Computed values

According to r²SCAN, BeZn2CdSeTe3 (space group Pm, monoclinic) has a formation energy of -0.57 eV atom⁻¹. At the r2SCAN+rVV10 level, Mg3Se2S (space group P-3m1, trigonal) shows a net magnetic moment μ of 0.00 Bohr magnetons per atom. According to r2SCAN+U, SrLaMnTaO6 (space group Pc, monoclinic) has a 44 component of the elastic stiffness tensor in Voigt notation of 82.9 GPa, a 55 component of the elastic stiffness tensor in Voigt notation of 74.8 GPa, a 66 component of the elastic stiffness tensor in Voigt notation of 55.8 GPa, a 15 component of the elastic stiffness tensor in Voigt notation of 1.8 GPa, a 25 component of the elastic stiffness tensor in Voigt notation of -4.3 GPa and a 35 component of the elastic stiffness tensor in Voigt notation of 4.6 GPa. According to r2SCAN+U, Tl2CuMnCl6 (space group I4/m) has a net magnetic moment μ of 0.40 Bohr magnetons per atom. According to r²SCAN, cubic Laves phase ZrFe2 has a Zr 4d partial density of states at the Fermi level per eV per Zr atom of 0.57 and a Fe 3d partial density of states at the Fermi level per eV per Fe atom of 0.42. At the r²SCAN level, dilute-limit Pd incorporation in Co2B (space group I4/mcm, tetragonal) (remark: it replaces Co) shows a dissolution enthalpy under solute-saturated conditions of 1.15 eV, a ΔV of 5.3 Å³ per solute atom and a solute magnetic moment of 0.2 Bohr magnetons. According to r²SCAN, La2Pt6InB (space group R-3m) has a ħω_p (intraband, unscreened) of 2.05 eV, a lowest principal unscreened plasma frequency of 1.90 eV, an energy of the lowest plasmon mode of 12.32 eV, a percentage of solar radiation absorbed by an opaque slab of 44 %, a visible light transmission (VLT) through a 10 nm film of 27 % and a width of the hyperbolic frequency range of 0.00 eV. At the r²SCAN level, SrCdSi (space group P63/mmc) shows an average Bader charge of Sr of 1.41 e, an average Bader charge of Cd of -0.25 e and an average Bader charge of Si of -1.16 e. At the r2SCAN+D3(BJ)-ATM level, ordered In0.2Al0.8Sb0.2As0.8 (space group Imm2, orthorhombic) (+1.5% isotropic strain within the (001) plane) shows a mean high-frequency relative permittivity of 9.463 and a zero-frequency electronic refractive index (directional average) of 3.076. At the r²SCAN level, Ca2GaRuO6 (space group P2_1/c, monoclinic) shows a m*_DOS (electrons) of 3.4 m_0, a conduction-band effective DOS at room temperature of 1.6e+20 cm^-3, an energy separation to the next conduction band of the same spin of 0.04 eV, a hole effective mass of 2.3 m_0, a density of states effective mass of holes of 2.2 m_0 and a valence band effective density of states Nv at room temperature of 8.4e+19 cm^-3. According to r2SCAN+rVV10 with HSE06 band edges, hexagonal AlN(10-10)/hexagonal BN(0001) has a valence band offset ΔEv (positive if lower in BN) of -0.05 eV and a conduction band offset ΔEc (positive if lower in BN) of 0.08 eV. According to HISS, HfTi2Ga4 (space group Immm, orthorhombic) has a DOS within ~0.2 eV of EF of 0.324 states/eV per atom. According to TM, Au2InSn (space group R3m, rhombohedral) has a theoretical E_gap of 0.00 eV. According to r2SCAN+rVV10, amorphous 59SiO2–20.5Al2O3–20.5MgO (mol%) (remark: a learned potential made the glass) has an average Al Born effective charge Z* of 2.72 e, an average Mg Born effective charge Z* of 2.03 e, an average O Born effective charge Z* of -1.69 e and an average Si Born effective charge Z* of 3.14 e. At the r2SCAN+SOC level, the (100) surface of YSc2Sb3 (space group I4/mmm) (6.3 Å film) shows an E_vac − EF of 4.14 eV. According to r²SCAN, Li6Nb2O7 (space group P-1) has an average Bader charge of Li of 0.90 e, an average Bader charge of Nb of 2.35 e and an average Bader charge of O of -1.44 e. According to HSE06 + spin-orbit coupling, hole transport in ordered Ga0.75Al0.25Sb (space group P-43m, cubic) has a thermoelectric power (TEP) at room temperature with doping of 1e+18 per cubic centimetre of 396 μV K⁻¹, a thermoelectric power (TEP) at room temperature with doping of 1e+19 per cubic centimetre of 207 μV K⁻¹ and a thermoelectric power (TEP) at room temperature with doping of 1e+20 per cubic centimetre of 70 μV K⁻¹. At the r2SCAN+rVV10 level, AgNpCl6 (space group C2/m, monoclinic) shows an energy above the convex hull of 17 meV/atom, a cohesive energy per atom of 3.56 eV atom⁻¹, a density of 4.35 g/cm³ and a formation enthalpy with spin-orbit coupling of -1.577 eV atom⁻¹. According to r2SCAN+rVV10 with HSE06 band edges, a substitutional P impurity at the S site in β-HgS (growth conditions most conducive to defect formation) (remark: further charges may be stable) has an E_form (EF at midgap) of 1.26 eV. At the r2SCAN+rVV10 level, PtTeS on WSTe (remark: unreliable, as it has next to no gap) shows an areal binding energy of 19.38 meV/Å² and a van der Waals gap of 3.491 Å. According to r2SCAN + spin-orbit coupling, Li2Mg3H8 (space group Cmce) has a valence-band spin splitting of 0.00 meV, an α (VB spin splitting) of 0.00 eV Å, a conduction-band spin splitting Δc of 0.00 meV and a conduction-band spin-splitting constant α of 0.00 eV Å. At the r2SCAN shifted to the HSE06 gap level, Ca3PbTi4O12 (space group Pm) shows a refractive index n for 589 nm light polarised at 8° to the c axis of 2.39, a refractive index n along [010] at λ = 589 nm of 2.42 and a refractive index n for 589 nm light polarised nearly normal to the b–c plane of 2.44. At the r²SCAN level, Ba2Ni7P4 (space group Pmn2_1, orthorhombic) shows a Fermi-level density of states of 0.65 per eV per atom. At the r2SCAN shifted to the HSE06 gap level, Ba3CaRuO6 (space group R-3c, rhombohedral) shows a no(589 nm) of 2.12 and a refractive index nc at 589 nm of 2.17.